Computed values

HfNb3O8 in Immm was studied in r²SCAN, where its volume of the unit cell equals 287.5 Å³ and its number of formula units Z equals 2. Within GGA-PBE, B3AlN2As2 in P3m1 is found to have a volume of the unit cell (8 atoms) of 91.63 Å³. Ba5PbBi6O17F in P1 was studied in r²SCAN, where its volume of the unit cell equals 1013 Å³ and its number of atoms in the cell equals 60. Y3AgZn2 in P4/mmm was studied in GGA-PBEsol, where its volume of the unit cell equals 132.8 Å³ and its number of formula units Z equals 1. Within r²SCAN+rVV10, AgGeO3 in Pmma is found to have a volume of the unit cell of 127.7 Å³ and a number of formula units Z of 2. Within GGA-PBEsol, Mg2Pt in P6222 is found to have a volume of the unit cell of 335.1 Å³, a number of atoms in the cell of 18 and a volume per atom of 18.62 Å³. YRhPtZn in F-43m was studied in r²SCAN+D3(BJ), where its volume of the unit cell (Z = 4) equals 267.5 Å³. MnHgS2 in P3m1 was studied in HSE, where its volume of the unit cell equals 292.1 Å³ and its number of formula units Z equals 3. SrRh2GeSi in I4mm was studied in GGA-PBEsol, where its volume of the unit cell (Z = 2) equals 179.8 Å³. Within PET-OMAD-S (machine-learned potential), Rb2MoO2S2 in C2/c is found to have a volume of the unit cell of 697.8 Å³, a number of atoms in the cell of 28 and a volume per atom of 24.92 Å³. TiTaC2 in P4/mmm was studied in r²SCAN, where its volume of the unit cell (4 atoms) equals 42.74 Å³ and its volume per atom equals 10.69 Å³. Within GGA-PBEsol, IrAgGe2 in Pmn21 is found to have a volume of the unit cell of 131.8 Å³ and a number of atoms in the cell of 8.